| Compound | Space group | Method | Result |
|---|---|---|---|
| CsLiSO4 | Pnma | DFT-r2SCAN | electric field gradient (EFG) Vzz at cesium nuclei 4.77 ×10²¹ V/m²; Cs-site field-gradient asymmetry parameter 0.05; Cs NQCC (absolute value) 0.396 MHz; highest NQR transition frequency for Cs 0.085 MHz; electric field gradient (EFG) Vzz at lithium nuclei 0.039 ×10²¹ V/m²; Li-site field-gradient asymmetry parameter 0.73 |
| hexagonal SrPd₂Al₉ | P6/mmm | DFT-r2SCAN | electric field gradient (EFG) Vzz at strontium nuclei -0.83 ×10²¹ V/m²; Sr-site field-gradient asymmetry parameter 0.00; Sr NQCC (absolute value) 6.13 MHz; highest NQR transition frequency for Sr 1.02 MHz; electric field gradient (EFG) Vzz at palladium nuclei -3.38 ×10²¹ V/m²; Pd-site field-gradient asymmetry parameter 0.00 |